Crystal, Symmetry, Functional, Result, measured
intermetallic CaCoIn4, Pmma, r2SCAN meta-GGA, convex hull distance ΔE_hull 57 meV/atom; cohesive energy 2.98 eV atom⁻¹; DOS at the Fermi level 0.26 per eV per atom; Sommerfeld parameter γ from the bare DOS at EF 3.72 mJ/(mol K²); density 6.95 g/cm3, -
Mn1 P2 Rb1 Se7, P1, r2SCAN+rVV10, convex hull distance ΔE_hull 34 meV/atom; cohesive energy 3.25 eV atom⁻¹; DOS at the Fermi level 0.12 per eV per atom; Sommerfeld parameter γ from the bare DOS at EF 3.1 mJ/(mol K²); density 4.21 g/cm3, -
palladium indium iridium oxide PdInIrO6, P-31c, r2SCAN meta-GGA, convex hull distance ΔE_hull 106 meV/atom; cohesive energy 4.34 eV atom⁻¹; DOS at the Fermi level 0.26 per eV per atom; Sommerfeld parameter γ from the bare DOS at EF 5.40 mJ/(mol K²); density 8.13 g/cm3; formation enthalpy with spin-orbit coupling -0.953 eV atom⁻¹, -
rubidium uranium hafnium telluride Rb2U2HfTe6, C2/m, r2SCAN+rVV10, convex hull distance ΔE_hull 30 meV/atom; cohesive energy 4.36 eV atom⁻¹; DOS at the Fermi level 0.05 per eV per atom; Sommerfeld parameter γ from the bare DOS at EF 1.2 mJ/(mol K²); density 6.13 g/cm3; formation enthalpy with spin-orbit coupling -1.122 eV atom⁻¹, -
As1 C2 P1 Ti4, P-6m2, r2SCAN meta-GGA, convex hull distance ΔE_hull 41 meV/atom; cohesive energy 6.10 eV atom⁻¹; DOS at the Fermi level 0.66 per eV per atom; Sommerfeld parameter γ from the bare DOS at EF 12.48 mJ/(mol K²); density 5.16 g/cm3, -
C1 Sc3 Si1, Pm-3m, r2SCAN meta-GGA, convex hull distance ΔE_hull 0.0 meV/atom; cohesive energy 5.65 eV atom⁻¹; DOS at the Fermi level 0.47 per eV per atom; Sommerfeld parameter γ from the bare DOS at EF 5.50 mJ/(mol K²); density 3.37 g/cm3, -
intermetallic TaVRh2, P4/mmm, r2SCAN meta-GGA, convex hull distance ΔE_hull 32 meV/atom; cohesive energy 6.37 eV atom⁻¹; DOS at the Fermi level 0.67 per eV per atom; Sommerfeld parameter γ from the bare DOS at EF 6.36 mJ/(mol K²); density 12.34 g/cm3; formation enthalpy with spin-orbit coupling -0.496 eV atom⁻¹, -
rock-salt TaN, -, r2SCAN meta-GGA, convex hull distance ΔE_hull 397 meV/atom; cohesive energy 7.33 eV atom⁻¹; DOS at the Fermi level 0.37 per eV per atom; Sommerfeld parameter γ from the bare DOS at EF 1.72 mJ/(mol K²); density 15.24 g/cm3; formation enthalpy with spin-orbit coupling -0.951 eV atom⁻¹, "density = 15.6 g/cm³ (δ, fcc); TaN (hexagonal, P-62m): cohesive energy = 7.8 eV per atom (atomization enthalpy at 298 K, thermochemical cycle); TaN (phase not stated): formation enthalpy = -58.2 kcal/mol (298 K)"
SrZn11, I41/amd, r2SCAN meta-GGA, convex hull distance ΔE_hull 16 meV/atom; cohesive energy 1.71 eV atom⁻¹; DOS at the Fermi level 0.16 per eV per atom; Sommerfeld parameter γ from the bare DOS at EF 4.7 mJ/(mol K²); density 7.02 g/cm3, -
La2Pt4Sn3Ge, P-4m2, r2SCAN meta-GGA, convex hull distance ΔE_hull 42 meV/atom; cohesive energy 5.39 eV atom⁻¹; DOS at the Fermi level 0.53 per eV per atom; Sommerfeld parameter γ from the bare DOS at EF 12.5 mJ/(mol K²); density 11.21 g/cm3; formation enthalpy with spin-orbit coupling -0.939 eV atom⁻¹, -
P1 Rh2 Si1 Sr1, I4mm, r2SCAN meta-GGA, convex hull distance ΔE_hull 30 meV/atom; cohesive energy 5.16 eV atom⁻¹; DOS at the Fermi level 0.49 per eV per atom; Sommerfeld parameter γ from the bare DOS at EF 5.80 mJ/(mol K²); density 6.68 g/cm3, -
nickel palladium selenide Ni2PdSe2, I4/mmm, r2SCAN meta-GGA, convex hull distance ΔE_hull 19 meV/atom; cohesive energy 3.98 eV atom⁻¹; DOS at the Fermi level 0.57 per eV per atom; Sommerfeld parameter γ from the bare DOS at EF 6.75 mJ/(mol K²); density 8.10 g/cm3, -
Ce3 In1 Pb2 Pt2 Rh1, Amm2, r2SCAN meta-GGA, convex hull distance ΔE_hull 0.0 meV/atom; cohesive energy 5.02 eV atom⁻¹; DOS at the Fermi level 1.08 per eV per atom; Sommerfeld parameter γ from the bare DOS at EF 22.86 mJ/(mol K²); density 11.28 g/cm3; formation enthalpy with spin-orbit coupling -0.925 eV atom⁻¹, -
intermetallic Y2Sc3Sn4, P21/c, r2SCAN meta-GGA, convex hull distance ΔE_hull 0.0 meV/atom; cohesive energy 4.56 eV atom⁻¹; DOS at the Fermi level 0.48 per eV per atom; Sommerfeld parameter γ from the bare DOS at EF 10.17 mJ/(mol K²); density 5.77 g/cm3; formation enthalpy with spin-orbit coupling -0.852 eV atom⁻¹, -
PtCu6Au3, P21/m, r2SCAN meta-GGA, convex hull distance ΔE_hull 27 meV/atom; cohesive energy 4.00 eV atom⁻¹; DOS at the Fermi level 0.29 per eV per atom; Sommerfeld parameter γ from the bare DOS at EF 6.9 mJ/(mol K²); density 14.09 g/cm3; formation enthalpy with spin-orbit coupling -0.075 eV atom⁻¹, -
Ni14CuSn, Amm2, r2SCAN meta-GGA, convex hull distance ΔE_hull 73 meV/atom; cohesive energy 4.48 eV atom⁻¹; DOS at the Fermi level 1.12 per eV per atom; Sommerfeld parameter γ from the bare DOS at EF 42.1 mJ/(mol K²); density 9.34 g/cm3; formation enthalpy with spin-orbit coupling 0.039 eV atom⁻¹, -